DFT results

defect chalcopyrite zinc gallium sulfide by r²SCAN -> elastic constant (C16) 1.0 GPa
ordered ZnTe0.8Se0.2 (P3m1, no. 156) by G0W0 with spin-orbit coupling -> calculated band gap 1.50 eV
MgCa2NSb (P4/mmm, no. 123) by SevenNet-0 (machine-learned potential) -> energy of formation -0.94 eV/atom
URb3F8 (I4/mmm, no. 139) by HSE -> calculated least direct gap 3.40 eV